Calculated properties

Compound; Symmetry; Method; K0 [GPa]
In2PbSe; I-42d; r2SCAN+rVV10; 38